formula	symmetry	functional	result
CaTl₃	Pm3̄m	PBEsol	unit cell volume 108.1 Å³; number of formula units Z 1
CuPtS₂	P2/m	r2SCAN	unit cell volume 70.72 Å³; number of atoms in the cell 4
CdSn₅S₆	Cmm2	rev-vdW-DF2	unit cell volume (24 atoms) 598.4 Å³
CdTlAsSe	R3m	TPSS	unit cell volume (hexagonal axes, Z = 3) 370.9 Å³